| crystal | space group | theory | unit cell volume (8 atoms) [Å³] | volume per atom [Å³] |
|---|---|---|---|---|
| Ag2 Cu2 In1 Mg1 Sc2 | No. 115 | HSE06 | 143.7 | 17.96 |